Computed values

We ran r2SCAN+rVV10 on the CdSe(0001)A (P63mc)/BaMg2P2(0001) (P-3m1) interface and found that its work of interfacial separation is 1.12 J m-2, its shortest interatomic distance across the interface is 2.65 angstrom and its interfacial dipole energy is 0.90 eV.

We ran HSE06+SOC on an AlAs0.25P0.75/AlAs0.5P0.5 heterostructure on a (001) GaP substrate and found that its ΔE_c (AlAs0.5P0.5 relative to AlAs0.25P0.75) is 0.053 eV, its ΔE_v (AlAs0.25P0.75 relative to AlAs0.5P0.5) is -0.177 eV, its calculated energy gap of AlAs0.25P0.75 is 1.975 eV and its calculated energy gap of AlAs0.5P0.5 is 1.852 eV.

We ran r2SCAN+rVV10 on Cs2SnSb2 [Ibam] and found that its cesium electric field gradient (V_zz) is 6.92 ×10²¹ V/m², its Cs-site field-gradient asymmetry parameter is 0.48, its magnitude of e²qQ/h at the Cs site is 0.574 MHz, its highest nuclear quadrupole resonance frequency of cesium is 0.120 MHz, its tin electric field gradient (V_zz) is 0.53 ×10²¹ V/m² and its Sn-site field-gradient asymmetry parameter is 0.09.

We ran r²SCAN on Sc2MgIn [Cmcm] and found that its normalized volume derivative of the magnetic moment, (V/M)(dM/dV) is 0.92 and its bulk modulus −V(∂P/∂V) is 63.2 GPa.